{"compound": "Mg5Pt20Zn13Sn2", "space_group": "I4", "system": "close pair", "method": "r²SCAN", "shortest Sn···Sn pair distance d_min [angstrom]": 3.603}
{"compound": "orthorhombic Ta6V3Fe3C2", "space_group": "Imm2, no. 44", "method": "r²SCAN", "average volume per atom [Å³ per atom]": 13.7}
{"compound": "orthorhombic LaMg2Pd", "space_group": "Cmcm, no. 63", "method": "r²SCAN", "superconducting pairing gap [meV]": 0.029, "London penetration length [nm]": 73, "superconducting coherence length [nm]": 2100, "renormalized Sommerfeld coefficient γ0(1 + λep) [mJ/(K² mol of formula units)]": 7.6, "density of states at the Fermi level for both spins [per eV per atom]": 0.57, "Drude plasma energy [eV]": 3.2}
{"compound": "monoclinic CuPt2S4", "space_group": "P2/m, no. 10", "system": "Pt vacancy, site 1h at 0.5 0.5 0.5", "method": "r2SCAN with HSE06 band edges", "remark": "further charges may be stable", "N_unpaired (q = 0)": 0.00, "N_unpaired (q = -1)": 1}
{"compound": "orthorhombic Sc7Ir2Se2", "space_group": "Imm2, no. 44", "method": "r²SCAN", "resistivity × MFP, worst axis [×10⁻¹⁶ Ω m²]": 180}
{"compound": "orthorhombic Na6HgTe4", "space_group": "Imm2, no. 44", "method": "r2SCAN+rVV10", "ΔEf [eV/atom]": -0.90}
{"compound": "CaZnP", "space_group": "C2/m", "method": "r²SCAN", "rms deviation of phosphorus atoms from their equilibrium positions along one axis at 0 K [pm]": 5.1, "rms deviation of phosphorus atoms from their equilibrium positions along one axis at 300 K [pm]": 9.0, "rms deviation of calcium atoms from their equilibrium positions along one axis at 0 K [pm]": 5.2, "rms deviation of calcium atoms from their equilibrium positions along one axis at 300 K [pm]": 9.7, "rms deviation of zinc atoms from their equilibrium positions along one axis at 0 K [pm]": 4.7, "rms deviation of zinc atoms from their equilibrium positions along one axis at 300 K [pm]": 9.8}
{"compound": "tetragonal Ag2HgSiTe4", "space_group": "I-4, no. 82", "method": "r²SCAN", "net magnetization [μB/atom]": 0.00}